{"formula": "Tl2SbF5", "sg": "Cmcm", "xc": "r2SCAN+rVV10", "rms displacement at 298 K (F, a) [Å]": 0.173, "rms displacement at 298 K (F, b) [Å]": 0.197, "rms displacement at 298 K (F, c) [Å]": 0.178}
{"formula": "BeP2 (beryllium phosphide)", "sg": "P41212", "xc": "DFT (r2SCAN)", "rms displacement at 298 K (Be, c) [Å]": 0.082, "rms displacement at 298 K (Be, perpendicular to c) [Å]": 0.084, "rms displacement at 298 K (P, c) [Å]": 0.073, "rms displacement at 298 K (P, perpendicular to c) [Å]": 0.070}
{"formula": "Cu2MgSnTe4 (copper magnesium tin telluride)", "sg": "I-4", "xc": "r2SCAN+rVV10", "rms displacement at 298 K (Cu, c) [Å]": 0.135, "rms displacement at 298 K (Cu, perpendicular to c) [Å]": 0.140, "rms displacement at 298 K (Mg, c) [Å]": 0.134, "rms displacement at 298 K (Mg, perpendicular to c) [Å]": 0.133, "rms displacement at 298 K (Sn, c) [Å]": 0.114, "rms displacement at 298 K (Sn, perpendicular to c) [Å]": 0.112}
{"formula": "LaNi4Si", "sg": "Cmmm", "xc": "DFT (r2SCAN)", "rms displacement at 298 K (La, a) [Å]": 0.073, "rms displacement at 298 K (La, b) [Å]": 0.081, "rms displacement at 298 K (La, c) [Å]": 0.082, "rms displacement at 298 K (Ni, a) [Å]": 0.086, "rms displacement at 298 K (Ni, b) [Å]": 0.084, "rms displacement at 298 K (Ni, c) [Å]": 0.071}